Compound	Symmetry	Case	Method	Remark	Result
BaPdAs$_2$O$_7$	C2/m, #12	-	hybrid DFT (HSE06)	-	computed least direct gap 3.39 eV; computed band gap with spin-orbit coupling 3.29 eV
Sc-Hf-Ti compound ScHfTi$_4$	P$\bar{6}$, #174	-	r²SCAN+SOC	-	energy of formation 0.04 eV/atom
Sc-Zn-Ga compound ScZnGa$_2$	Cmcm, #63	-	DFT (r2SCAN)	-	resistivity times mean free path along worst axis 16.7 ×10⁻¹⁶ Ω m²
potassium thallium fluoride K$_6$TlF$_{12}$	R$\bar{3}$, #148	-	DFT (r2SCAN)	-	energy above hull 34 meV/atom; cohesive energy 3.27 eV/atom; density 2.99 g/cm³; formation energy with spin-orbit coupling -2.331 eV/atom
Ba-Mg compound Ba$_2$Mg	I4/mmm, #139	-	DFT (r2SCAN)	-	energy of formation -0.04 eV/atom
Ir-Cu compound Ir$_2$Cu$_3$	R$\bar{3}$m, #166	-	DFT (r2SCAN)	-	width of hyperbolic range 0.00 eV; mean interband ε2 from 800 to 2500 nm 62
InP$_{0.244}$Sb$_{0.756}$	F$\bar{4}$3m, #216	configurationally random alloy	r²SCAN+rVV10	-	volume 32.2 Å³/atom
potassium mercury aluminum telluride KHg$_2$AlTe$_4$	I222, #23	(101) slab	DFT (r2SCAN)	-	surface energy 0.15 J/m2
Zr-Co-Ga compound ZrCoGa$_5$	P4/mmm, #123	-	DFT (r2SCAN)	-	plasma frequency 5.03 eV; rms Fermi velocity 7.08 ×10⁵ m/s; resistivity times mean free path 14.6 ×10⁻¹⁶ Ω m²; lowest plasma frequency 3.21 eV; highest plasma frequency 5.72 eV; resistivity times mean free path along best axis 11.6 ×10⁻¹⁶ Ω m²
ZrGe$_3$O$_8$	C2/m, #12	-	DFT-LDA	-	volume 9.9 Å³/atom
Ta/InP (110) Schottky contact	-	-	DFT (r2SCAN)	-	interface energy -0.50 J/m²
Tl$_2$TeBr$_6$	P4/mnc, #128	-	DFT-LDA	-	energy of formation -0.55 eV/atom
Sr3Mn2Cu2P4	P-3m1	-	DFT (r2SCAN)	-	energy of formation -0.97 eV/atom
Rh-Pt-In compound Rh$_4$Pt$_4$In	I4/mmm, #139	-	DFT (r2SCAN)	-	computed band gap with spin-orbit coupling 0.00 eV
Ba-Sr-Ca compound Ba$_5$Sr$_4$Ca$_4$	P$\bar{1}$, #2	Sr-site Mg (Mg$_{Sr}$), 1 in 8	BEEF-vdW	-	substitution energy 0.15 eV
lanthanum rhodium telluride LaRhTe	P3m1, #156	-	DFT (r2SCAN)	-	plasma frequency 2.03 eV; rms Fermi velocity 3.65 ×10⁵ m/s; resistivity times mean free path 51.7 ×10⁻¹⁶ Ω m²; lowest plasma frequency 1.79 eV; highest plasma frequency 2.14 eV; resistivity times mean free path along best axis 45.1 ×10⁻¹⁶ Ω m²
lead holmium indium bromide PbHoInBr$_6$	P$\bar{3}$1c, #163	-	r²SCAN+rVV10	-	field gradient Vzz (Br) -12.0 ×10²¹ V/m²; field gradient's asymmetry (Br) 0.24; quadrupole coupling size (Br) 89.3 MHz; highest NQR line (Br) 45.1 MHz
Cu-Ag-Au compound Cu$_2$Ag$_3$Au$_8$	P2/m, #10	-	DFT (r2SCAN)	-	mean Bader basin volume (Cu) 10.9 Å³; mean Bader basin volume (Ag) 15.7 Å³; mean Bader basin volume (Au) 19.0 Å³
Ca$_4$P$_6$O$_{19}$	P$\bar{1}$, #2	O-site N (N$_{O}$), site 2i at 0.39 0.73 0.72	r²SCAN with HSE06 band edges	-	emission width at 300 K (electron capture at charge 0) 0.89 eV
Ba3Ni4Ga4	I-43m	-	DFT (r2SCAN)	-	reflectance (450 nm) 49 %; reflectance (550 nm) 57 %; reflectance (633 nm) 54 %; reflectance (650 nm) 53 %
Al4SbAs3	P-43m	(110) surface, ending in Al2SbAs over Al2As2 and, on the other side, ending in Al2As2 over Al2SbAs	r²SCAN+rVV10	-	mean surface energy 0.87 J/m²; mean tensile surface stress averaged over directions 0.6 N/m
Sc-Zr-Al compound Sc$_2$ZrAl	I4/mmm, #139	-	DFT (r2SCAN)	-	states at the Fermi level 1.06 per eV per atom
rubidium thallium tin oxide Rb$_3$Tl$_3$SnO$_8$	R$\bar{3}$m, #166	-	hybrid DFT (HSE06)	-	computed least direct gap 2.38 eV; computed band gap with spin-orbit coupling 2.26 eV; computed least direct gap with spin-orbit coupling 2.38 eV
cesium magnesium hydride CsMgH$_3$	R$\bar{3}$m, #166	Mg-site Cu (Cu$_{Mg}$), site 6c at 0 0 0.38	DD-RSH-CAM	further charges may be stable	transition level above valence band (0/-1) 3.41 eV; transition level below conduction band (0/-1) 1.60 eV